## orthorhombic HfNb2C2 (hafnium niobium carbide) (space group Immm)
DFT-r2SCAN results
ΔEf: -0.7 eV per atom

## monoclinic La2Al2Si3 (lanthanum aluminum silicide) (space group C2/m), temperature: 1200
PET-MAD, by classical dynamics results
average coefficient of linear thermal expansion between 300 K and 1200 K from MD simulations using a universal machine-learning potential: 12.6 ×10⁻⁶ K⁻¹